At the r2SCAN+U level, Cr3V16O18F2 (P-1) shows a volume of the conventional unit cell of 407.2 Å³ and a number of atoms in the cell of 39.

At the PET-OMat-S (machine-learned potential) level, bcc Co shows a volume of the conventional unit cell of 22.02 Å³ and a number of atoms in the cell of 2.

At the rev-vdW-DF2 level, Hf2Pt4Se8TeS3 (P1) shows a volume of the conventional unit cell of 408.9 Å³ and a number of formula units Z of 1.

According to r2SCAN-L, BaAg2Ge2 (I4/mmm) has a volume of the conventional unit cell of 232.4 Å³ and a number of atoms in the cell of 10.